{"formula": "rhombohedral Bi₃InSe₆", "sg": "R3m, rhombohedral", "xc": "HSE06 + SOC", "minimum electron effective mass m*_e,min over all directions [m_0]": 0.15, "electron effective mass along the heaviest direction [m_0]": 0.49, "DOS effective mass m_d* of the conduction band [m_0]": 0.21, "electron effective density of states (Nc) at 300 K [cm^-3]": 2.5e+18, "effective mass of holes [m_0]": 0.37, "hole effective mass along the lightest direction [m_0]": 0.36}
{"formula": "orthorhombic CuHg₂InS₄", "sg": "Pmn2₁, orthorhombic", "xc": "HSE06 + SOC", "minimum electron effective mass m*_e,min over all directions [m_0]": 0.096, "electron effective mass along the heaviest direction [m_0]": 0.11, "DOS effective mass m_d* of the conduction band [m_0]": 0.095, "electron effective density of states (Nc) at 300 K [cm^-3]": 7.3e+17, "effective mass of holes [m_0]": 1.3, "hole effective mass along the lightest direction [m_0]": 1.1}